Zr<sub>6</sub>Ge<sub>2</sub>Si (P-62m) by r²SCAN → 3p orbital population per Si atom (occupied states) 3.0, silicon 3p band centre (filled states only, Fermi level at zero) -2.73 eV
C<sub>4</sub>H<sub>4</sub>BrCsN<sub>2</sub>O<sub>3</sub> (P2<sub>1</sub>/c) by r²SCAN+rVV10 → 2p orbital population per N atom (occupied states) 3.9, centroid of the occupied N 2p PDOS (E<sub>VBM</sub> = 0) -6.50 eV, 1s orbital population per H atom (occupied states) 0.6, centroid of the occupied H 1s PDOS (E<sub>VBM</sub> = 0) -6.66 eV, 4p orbital population per Br atom (occupied states) 5.8, centroid of the occupied Br 4p PDOS (E<sub>VBM</sub> = 0) -0.33 eV
Pd<sub>2</sub>SrP (Pnma) by r²SCAN → 4d orbital population per Pd atom (occupied states) 9.4, palladium 4d band centre (filled states only, Fermi level at zero) -3.13 eV, 3p orbital population per P atom (occupied states) 4.0, phosphorus 3p band centre (filled states only, Fermi level at zero) -3.83 eV
ScW3B4 (Pmm2) by r²SCAN → 3d orbital population per Sc atom (occupied states) 2.0, scandium 3d band centre (filled states only, Fermi level at zero) -2.95 eV, 5d orbital population per W atom (occupied states) 4.9, tungsten 5d band centre (filled states only, Fermi level at zero) -3.96 eV, 2p orbital population per B atom (occupied states) 2.6, boron 2p band centre (filled states only, Fermi level at zero) -5.37 eV
Ti3CuAl3Ge2 (P-62m) by r²SCAN → 4s orbital population per Ge atom (occupied states) 1.2, germanium 4s band centre (filled states only, Fermi level at zero) -9.84 eV, 4p orbital population per Ge atom (occupied states) 3.2, germanium 4p band centre (filled states only, Fermi level at zero) -3.91 eV
CsK3As2O5 (Cm) by r²SCAN → 4p orbital population per As atom (occupied states) 1.9, centroid of the occupied As 4p PDOS (E<sub>VBM</sub> = 0) -3.58 eV, 2p orbital population per O atom (occupied states) 5.1, centroid of the occupied O 2p PDOS (E<sub>VBM</sub> = 0) -2.42 eV
GaAgSc (Imm2) by r²SCAN → 4p orbital population per Ga atom (occupied states) 2.8, gallium 4p band centre (filled states only, Fermi level at zero) -2.60 eV
GaMn<sub>4</sub>Zr<sub>5</sub> (Pmmm) by r²SCAN → 4d orbital population per Zr atom (occupied states) 3.3, zirconium 4d band centre (filled states only, Fermi level at zero) -1.54 eV, 3d orbital population per Mn atom (occupied states) 5.6, manganese 3d band centre (filled states only, Fermi level at zero) -2.43 eV, 4s orbital population per Ga atom (occupied states) 1.2, gallium 4s band centre (filled states only, Fermi level at zero) -6.66 eV
Mn(AsF6)2 (I-42d) by r²SCAN+U → 2p orbital population per F atom (occupied states) 5.5, centroid of the occupied F 2p PDOS (E<sub>VBM</sub> = 0) -3.23 eV
CoZrBN (P4/nmm) by r²SCAN → 4d orbital population per Zr atom (occupied states) 2.5, zirconium 4d band centre (filled states only, Fermi level at zero) -4.00 eV, 3d orbital population per Co atom (occupied states) 7.8, cobalt 3d band centre (filled states only, Fermi level at zero) -2.24 eV, 2p orbital population per B atom (occupied states) 2.4, boron 2p band centre (filled states only, Fermi level at zero) -4.77 eV
CrSrF<sub>6</sub> (C2/m) by r²SCAN+U → 3d orbital population per Cr atom (occupied states) 3.6, centroid of the occupied Cr 3d PDOS (E<sub>VBM</sub> = 0) -3.46 eV, 2p orbital population per F atom (occupied states) 5.6, centroid of the occupied F 2p PDOS (E<sub>VBM</sub> = 0) -3.19 eV
ZnSrSbI (R-3m) by r²SCAN+rVV10 → 3d orbital population per Zn atom (occupied states) 10, centroid of the occupied Zn 3d PDOS (E<sub>VBM</sub> = 0) -7.31 eV, 5s orbital population per Sb atom (occupied states) 1.8, centroid of the occupied Sb 5s PDOS (E<sub>VBM</sub> = 0) -9.26 eV, 5p orbital population per Sb atom (occupied states) 4.7, centroid of the occupied Sb 5p PDOS (E<sub>VBM</sub> = 0) -2.28 eV
Al<sub>2</sub>Au<sub>3</sub>La (Cmmm) by r²SCAN → 3p orbital population per Al atom (occupied states) 2.5, aluminum 3p band centre (filled states only, Fermi level at zero) -3.56 eV
In<sub>3</sub>RhY<sub>3</sub>Ge<sub>2</sub> (P-62m) by r²SCAN → 4d orbital population per Y atom (occupied states) 2.1, yttrium 4d band centre (filled states only, Fermi level at zero) -2.65 eV, 4d orbital population per Rh atom (occupied states) 8.4, rhodium 4d band centre (filled states only, Fermi level at zero) -2.75 eV, 5s orbital population per In atom (occupied states) 1.0, indium 5s band centre (filled states only, Fermi level at zero) -6.61 eV
GaCo<sub>2</sub>Zr<sub>5</sub> (I4/mcm) by r²SCAN → 4p orbital population per Ga atom (occupied states) 2.6, gallium 4p band centre (filled states only, Fermi level at zero) -2.13 eV
GaFe<sub>2</sub>Ba<sub>3</sub>O<sub>9</sub> (P-3m1) by r²SCAN+U → 5p orbital population per Ba atom (occupied states) 5.9, barium 5p band centre (filled states only, Fermi level at zero) -9.72 eV, 3d orbital population per Fe atom (occupied states) 5.7, iron 3d band centre (filled states only, Fermi level at zero) -5.64 eV, 4s orbital population per Ga atom (occupied states) 0.5, gallium 4s band centre (filled states only, Fermi level at zero) -6.24 eV
Ni<sub>4</sub>LaB (P6/mmm) by r²SCAN → 2p orbital population per B atom (occupied states) 2.7, boron 2p band centre (filled states only, Fermi level at zero) -4.34 eV
AuPd<sub>9</sub>Te<sub>2</sub> (P4/mmm) by r²SCAN → 4d orbital population per Pd atom (occupied states) 9.3, palladium 4d band centre (filled states only, Fermi level at zero) -2.61 eV, 5d orbital population per Au atom (occupied states) 9.7, gold 5d band centre (filled states only, Fermi level at zero) -4.07 eV, 5s orbital population per Te atom (occupied states) 1.8, tellurium 5s band centre (filled states only, Fermi level at zero) -12.49 eV
A-site-ordered perovskite Mn<sub>4</sub>Cu<sub>3</sub>PrO<sub>12</sub> by r²SCAN+U → 2p orbital population per O atom (occupied states) 5.0, oxygen 2p band centre (filled states only, Fermi level at zero) -4.05 eV
CuY<sub>2</sub>Si<sub>3</sub> (Imm2) by r²SCAN → 4d orbital population per Y atom (occupied states) 2.3, yttrium 4d band centre (filled states only, Fermi level at zero) -2.52 eV, 3d orbital population per Cu atom (occupied states) 9.7, copper 3d band centre (filled states only, Fermi level at zero) -3.82 eV, 3p orbital population per Si atom (occupied states) 3.0, silicon 3p band centre (filled states only, Fermi level at zero) -3.61 eV
PdSe<sub>2</sub>Cl<sub>6</sub> (C2/c) by r²SCAN+rVV10 → 4d orbital population per Pd atom (occupied states) 8.9, centroid of the occupied Pd 4d PDOS (E<sub>VBM</sub> = 0) -1.78 eV, 4p orbital population per Se atom (occupied states) 3.4, 3p orbital population per Cl atom (occupied states) 5.2, centroid of the occupied Cl 3p PDOS (E<sub>VBM</sub> = 0) -2.57 eV
Cu3Au-type RhMn<sub>3</sub> by r²SCAN → 3d orbital population per Mn atom (occupied states) 5.6, manganese 3d band centre (filled states only, Fermi level at zero) -3.34 eV, 4d orbital population per Rh atom (occupied states) 8.5, rhodium 4d band centre (filled states only, Fermi level at zero) -2.80 eV
Cs<sub>2</sub>KFeC<sub>6</sub>N<sub>6</sub> (P2<sub>1</sub>/c) by r²SCAN → 5p orbital population per Cs atom (occupied states) 6.0, centroid of the occupied Cs 5p PDOS (E<sub>VBM</sub> = 0) -6.88 eV, 3p orbital population per K atom (occupied states) 6.0, centroid of the occupied K 3p PDOS (E<sub>VBM</sub> = 0) -11.38 eV, 3d orbital population per Fe atom (occupied states) 6.6, centroid of the occupied Fe 3d PDOS (E<sub>VBM</sub> = 0) -2.16 eV
Ag<sub>2</sub>EuCsTe<sub>4</sub> (P4mm) by r²SCAN+rVV10 → 5p orbital population per Cs atom (occupied states) 6.0, cesium 5p band centre (filled states only, Fermi level at zero) -9.00 eV, 4d orbital population per Ag atom (occupied states) 9.9, silver 4d band centre (filled states only, Fermi level at zero) -4.29 eV, 5d orbital population per Eu atom (occupied states) 1.7, 4f orbital population per Eu atom (occupied states) 6.8
ordered RbMg<sub>0.5</sub>Zn<sub>1.5</sub>F<sub>6</sub> (R-3m) by r²SCAN → 4p orbital population per Rb atom (occupied states) 6.0, rubidium 4p band centre (filled states only, Fermi level at zero) -7.84 eV, 3d orbital population per Zn atom (occupied states) 9.7, zinc 3d band centre (filled states only, Fermi level at zero) -4.23 eV, 2p orbital population per F atom (occupied states) 5.7, fluorine 2p band centre (filled states only, Fermi level at zero) -2.27 eV
Cu<sub>4</sub>RhLa (Cmmm) by r²SCAN → 5d orbital population per La atom (occupied states) 2.3, lanthanum 5d band centre (filled states only, Fermi level at zero) -3.01 eV, 4f orbital population per La atom (occupied states) 0.2, lanthanum 4f band centre (filled states only, Fermi level at zero) -2.21 eV, 4d orbital population per Rh atom (occupied states) 8.5, rhodium 4d band centre (filled states only, Fermi level at zero) -2.21 eV
Ca10AlTi8TaSi10O50 (P-1) by r²SCAN → 3p orbital population per Si atom (occupied states) 0.9, centroid of the occupied Si 3p PDOS (E<sub>VBM</sub> = 0) -4.16 eV, 2p orbital population per O atom (occupied states) 5.1, centroid of the occupied O 2p PDOS (E<sub>VBM</sub> = 0) -2.42 eV
ordered Sr<sub>0.4</sub>Ca<sub>0.6</sub>GaSi (P-6m2) by r²SCAN → 4s orbital population per Ga atom (occupied states) 1.1, gallium 4s band centre (filled states only, Fermi level at zero) -7.68 eV, 4p orbital population per Ga atom (occupied states) 2.6, gallium 4p band centre (filled states only, Fermi level at zero) -3.51 eV, 3p orbital population per Si atom (occupied states) 3.3, silicon 3p band centre (filled states only, Fermi level at zero) -3.22 eV
C<sub>6</sub>H<sub>4</sub>O<sub>2</sub>N<sub>2</sub> (P-1) by r²SCAN+rVV10 → 2p orbital population per N atom (occupied states) 2.7, centroid of the occupied N 2p PDOS (E<sub>VBM</sub> = 0) -5.65 eV
Sn<sub>6</sub>Ti<sub>6</sub>Hf (P6/mmm) by r²SCAN → 5d orbital population per Hf atom (occupied states) 3.1, hafnium 5d band centre (filled states only, Fermi level at zero) -1.80 eV, 3d orbital population per Ti atom (occupied states) 3.0, titanium 3d band centre (filled states only, Fermi level at zero) -1.55 eV, 5s orbital population per Sn atom (occupied states) 1.4, tin 5s band centre (filled states only, Fermi level at zero) -7.57 eV
ZnGdTlSe<sub>3</sub> (Cmcm) by r²SCAN+rVV10 → 6s orbital population per Tl atom (occupied states) 1.9, centroid of the occupied Tl 6s PDOS (E<sub>VBM</sub> = 0) -4.29 eV, 6p orbital population per Tl atom (occupied states) 0.9, 5d orbital population per Gd atom (occupied states) 1.9, 4f orbital population per Gd atom (occupied states) 7.1, centroid of the occupied Gd 4f PDOS (E<sub>VBM</sub> = 0) -4.64 eV
Ir<sub>4</sub>NbY<sub>2</sub>Si<sub>3</sub> (P-4m2) by r²SCAN → 4d orbital population per Y atom (occupied states) 2.0, yttrium 4d band centre (filled states only, Fermi level at zero) -2.86 eV, 4d orbital population per Nb atom (occupied states) 4.2, niobium 4d band centre (filled states only, Fermi level at zero) -3.08 eV, 5d orbital population per Ir atom (occupied states) 8.1, iridium 5d band centre (filled states only, Fermi level at zero) -3.55 eV